Calculated properties

We ran PBEsol+DMFT at 600 K with a fixed double counting on Mn3VTiZr (P63mc) (double counting: fixed, bands: pbesol, kelvin: 600) and found that its magnetic ions' share of the states at the poorer edge of the gap by DMFT, taken as 0 if there is no gap or a wide band sets it is 0.00 % and its electronic heat capacity coefficient by DMFT is 25.2 mJ/(mol K²). We ran PBEsol+DMFT at 600 K with a fixed double counting on orthorhombic SnPd and found that its magnetic ions' share of the states at the poorer edge of the gap by DMFT, taken as 0 if there is no gap or a wide band sets it is 0.00 % and its electronic heat capacity coefficient by DMFT is 1.16 mJ/(mol K²). When TiRbTe2 (R-3m) (double counting: fixed, bands: pbesol, kelvin: 600) is calculated with PBEsol+DMFT at 600 K with a fixed double counting, the magnetic ions' share of the states at the poorer edge of the gap by DMFT, taken as 0 if there is no gap or a wide band sets it is 0.00 % and the electronic heat capacity coefficient by DMFT is 29.2 mJ/(mol K²). When V4CuGa3 (P-4m2) (double counting: fixed, bands: pbesol, kelvin: 600) is calculated with PBEsol+DMFT at 600 K with a fixed double counting, the magnetic ions' share of the states at the poorer edge of the gap by DMFT, taken as 0 if there is no gap or a wide band sets it is 0.00 % and the electronic heat capacity coefficient by DMFT is 29.6 mJ/(mol K²). When Al2CoTa3C (Fd-3m) is calculated with PBEsol+DMFT at 600 K with a fixed double counting, the magnetic ions' share of the states at the poorer edge of the gap by DMFT, taken as 0 if there is no gap or a wide band sets it is 0.00 % and the electronic heat capacity coefficient by DMFT is 7.98 mJ/(mol K²). We ran PBEsol+DMFT at 600 K with a fixed double counting on ZrNiGe (Pnma) and found that its magnetic ions' share of the states at the poorer edge of the gap by DMFT, taken as 0 if there is no gap or a wide band sets it is 0.00 % and its electronic heat capacity coefficient by DMFT is 1.74 mJ/(mol K²). We ran PBEsol+DMFT at 600 K with a fixed double counting on Ni2BaAs4 (Fddd) and found that its magnetic ions' share of the states at the poorer edge of the gap by DMFT, taken as 0 if there is no gap or a wide band sets it is 0.00 % and its electronic heat capacity coefficient by DMFT is 9.17 mJ/(mol K²). When V5Ti (C2/m) (double counting: fixed, bands: pbesol, kelvin: 600) is calculated with PBEsol+DMFT at 600 K with a fixed double counting, the magnetic ions' share of the states at the poorer edge of the gap by DMFT, taken as 0 if there is no gap or a wide band sets it is 0.00 % and the electronic heat capacity coefficient by DMFT is 41.10 mJ/(mol K²). When GaCr4LiC2 (Pmma) (double counting: fixed, bands: pbesol, kelvin: 600) is calculated with PBEsol+DMFT at 600 K with a fixed double counting, the magnetic ions' share of the states at the poorer edge of the gap by DMFT, taken as 0 if there is no gap or a wide band sets it is 0.00 % and the electronic heat capacity coefficient by DMFT is 32.8 mJ/(mol K²). When In2RhCo3Ti2 (P4/nmm) (double counting: fixed, bands: r2scan, kelvin: 600) is calculated with r²SCAN+DMFT at 600 K with a fixed double counting, the magnetic ions' share of the states at the poorer edge of the gap by DMFT, taken as 0 if there is no gap or a wide band sets it is 0.00 % and the electronic heat capacity coefficient by DMFT is 41.6 mJ/(mol K²). We ran PBEsol+DMFT at 600 K with a fixed double counting on V2Ni3Si (P63/mmc) (double counting: fixed, bands: pbesol, kelvin: 600) and found that its magnetic ions' share of the states at the poorer edge of the gap by DMFT, taken as 0 if there is no gap or a wide band sets it is 0.00 % and its electronic heat capacity coefficient by DMFT is 52.2 mJ/(mol K²). We ran r²SCAN+DMFT at 600 K with a fixed double counting on Ta3ZrC4 (I4/mmm) and found that its magnetic ions' share of the states at the poorer edge of the gap by DMFT, taken as 0 if there is no gap or a wide band sets it is 0.00 % and its electronic heat capacity coefficient by DMFT is 5.6 mJ/(mol K²). When Y3Co3Ga8 (Immm) is calculated with PBEsol+DMFT at 600 K with a fixed double counting, the magnetic ions' share of the states at the poorer edge of the gap by DMFT, taken as 0 if there is no gap or a wide band sets it is 0.00 % and the electronic heat capacity coefficient by DMFT is 38.1 mJ/(mol K²). Measurements on Pt0.5Ni0.5 (alloy, disordered fcc, Fm-3m) find a Sommerfeld coefficient of 12.81 mJ/(mol K²) (polycrystal, disordered, low-temperature specific heat). When NiPt (I41/amd) (double counting: fixed, bands: r2scan, kelvin: 600) is calculated with r²SCAN+DMFT at 600 K with a fixed double counting, the magnetic ions' share of the states at the poorer edge of the gap by DMFT, taken as 0 if there is no gap or a wide band sets it is 0.00 % and the electronic heat capacity coefficient by DMFT is 13.8 mJ/(mol K²). We ran r²SCAN+DMFT at 600 K with a fixed double counting on LiLa12Co6 (Im-3) and found that its magnetic ions' share of the states at the poorer edge of the gap by DMFT, taken as 0 if there is no gap or a wide band sets it is 0.00 % and its electronic heat capacity coefficient by DMFT is 58.7 mJ/(mol K²). When TlNbTi2 (P4/mmm) is calculated with PBEsol+DMFT at 600 K with a fixed double counting, the magnetic ions' share of the states at the poorer edge of the gap by DMFT, taken as 0 if there is no gap or a wide band sets it is 0.00 % and the electronic heat capacity coefficient by DMFT is 11.36 mJ/(mol K²). When TaTi2Ge2 (P4/mbm) is calculated with r²SCAN+DMFT at 600 K with a fixed double counting, the magnetic ions' share of the states at the poorer edge of the gap by DMFT, taken as 0 if there is no gap or a wide band sets it is 0.00 % and the electronic heat capacity coefficient by DMFT is 5.20 mJ/(mol K²). We ran r²SCAN+DMFT at 600 K with a fixed double counting on NiMn3TiZr (R3m) (double counting: fixed, bands: r2scan, kelvin: 600) and found that its magnetic ions' share of the states at the poorer edge of the gap by DMFT, taken as 0 if there is no gap or a wide band sets it is 0.00 % and its electronic heat capacity coefficient by DMFT is 45.0 mJ/(mol K²). When V3GeH (P42/mmc) (double counting: fixed, bands: pbesol, kelvin: 600) is calculated with PBEsol+DMFT at 600 K with a fixed double counting, the magnetic ions' share of the states at the poorer edge of the gap by DMFT, taken as 0 if there is no gap or a wide band sets it is 0.00 % and the electronic heat capacity coefficient by DMFT is 4.5 mJ/(mol K²). When Hf2Ni9Sn (P-3m1) (double counting: fixed, bands: pbesol, kelvin: 600) is calculated with PBEsol+DMFT at 600 K with a fixed double counting, the magnetic ions' share of the states at the poorer edge of the gap by DMFT, taken as 0 if there is no gap or a wide band sets it is 0.00 % and the electronic heat capacity coefficient by DMFT is 6 mJ/(mol K²). When Cu2NiTi3 (P-3m1) (double counting: fixed, bands: pbesol, kelvin: 600) is calculated with PBEsol+DMFT at 600 K with a fixed double counting, the magnetic ions' share of the states at the poorer edge of the gap by DMFT, taken as 0 if there is no gap or a wide band sets it is 0.00 % and the electronic heat capacity coefficient by DMFT is 29.4 mJ/(mol K²). When CsCl-type MnV (double counting: fixed, bands: r2scan, kelvin: 600) is calculated with r²SCAN+DMFT at 600 K with a fixed double counting, the magnetic ions' share of the states at the poorer edge of the gap by DMFT, taken as 0 if there is no gap or a wide band sets it is 0.00 % and the electronic heat capacity coefficient by DMFT is 1.4 mJ/(mol K²). We ran PBEsol+DMFT at 600 K with a fixed double counting on Ti9N (R-3m) (double counting: fixed, bands: pbesol, kelvin: 600) and found that its magnetic ions' share of the states at the poorer edge of the gap by DMFT, taken as 0 if there is no gap or a wide band sets it is 0.00 % and its electronic heat capacity coefficient by DMFT is 33 mJ/(mol K²). When Cd3Ni2Tm2 (Cmmm) is calculated with r²SCAN+DMFT at 600 K with a fixed double counting (remark: 4f levels left out), the magnetic ions' share of the states at the poorer edge of the gap by DMFT, taken as 0 if there is no gap or a wide band sets it is 0.00 % and the electronic heat capacity coefficient by DMFT is 7.35 mJ/(mol K²). We ran PBEsol+DMFT at 600 K with a fixed double counting on CoMn3Ta2 (P63/mmc) (double counting: fixed, bands: pbesol, kelvin: 600) and found that its magnetic ions' share of the states at the poorer edge of the gap by DMFT, taken as 0 if there is no gap or a wide band sets it is 0.00 % and its electronic heat capacity coefficient by DMFT is 42 mJ/(mol K²). When Ti6CN (P-31c) is calculated with r²SCAN+DMFT at 600 K with a fixed double counting, the magnetic ions' share of the states at the poorer edge of the gap by DMFT, taken as 0 if there is no gap or a wide band sets it is 0.00 % and the electronic heat capacity coefficient by DMFT is 17.28 mJ/(mol K²). When FeMnYB2 (I-4m2) (double counting: fixed, bands: pbesol, kelvin: 600) is calculated with PBEsol+DMFT at 600 K with a fixed double counting, the magnetic ions' share of the states at the poorer edge of the gap by DMFT, taken as 0 if there is no gap or a wide band sets it is 0.00 % and the electronic heat capacity coefficient by DMFT is 39.0 mJ/(mol K²). In the lab, LaNi5 (P6/mmm) shows a Sommerfeld coefficient of 34.32 mJ/(mol K²) (calorimetry). When CaCu5-type lanthanum pentanickel (LaNi5) (P6/mmm) is calculated with PBEsol+DMFT at 600 K with a fixed double counting, the magnetic ions' share of the states at the poorer edge of the gap by DMFT, taken as 0 if there is no gap or a wide band sets it is 0.00 % and the electronic heat capacity coefficient by DMFT is 39.0 mJ/(mol K²). We ran PBEsol+DMFT at 600 K with a fixed double counting on Al5CoMn (Cmcm) (double counting: fixed, bands: pbesol, kelvin: 600) and found that its magnetic ions' share of the states at the poorer edge of the gap by DMFT, taken as 0 if there is no gap or a wide band sets it is 0.00 % and its electronic heat capacity coefficient by DMFT is 12.74 mJ/(mol K²). We ran r²SCAN+DMFT at 600 K with a fixed double counting on In3MnTi4 (P4/mmm) (double counting: fixed, bands: r2scan, kelvin: 600) and found that its magnetic ions' share of the states at the poorer edge of the gap by DMFT, taken as 0 if there is no gap or a wide band sets it is 0.00 % and its electronic heat capacity coefficient by DMFT is 48 mJ/(mol K²). When Ho6CoPb2 (P-62m) is calculated with r²SCAN+DMFT at 600 K with a fixed double counting (remark: 4f levels left out), the magnetic ions' share of the states at the poorer edge of the gap by DMFT, taken as 0 if there is no gap or a wide band sets it is 0.00 % and the electronic heat capacity coefficient by DMFT is 19.53 mJ/(mol K²). When GaFe2Y6 (Immm) (double counting: fixed, bands: r2scan, kelvin: 600) is calculated with r²SCAN+DMFT at 600 K with a fixed double counting, the magnetic ions' share of the states at the poorer edge of the gap by DMFT, taken as 0 if there is no gap or a wide band sets it is 0.00 % and the electronic heat capacity coefficient by DMFT is 36 mJ/(mol K²).